zincospiroffite (Zn2Te3O8), temperature: 900, bands: hse06, carriers: electrons, doping: 19; AMSET without the carriers' screening of phonons (r²SCAN's bands fitted to HSE06's, with spin-orbit coupling); mobility of electrons at 900 K by AMSET 1 cm²/(V s); mobility of electrons at 900 K by AMSET along the second-best axis 0.0 cm²/(V s); share of polar phonons in the pure crystal's scattering of electrons at 900 K 97 %; rate at which polar phonons scatter electrons in the pure crystal at 900 K 1122.0 per ps; mobility with 10¹⁹ electrons per cm³ at 900 K by AMSET 1 cm²/(V s); conductivity with 10¹⁹ electrons per cm³ at 900 K by AMSET 1 S/cm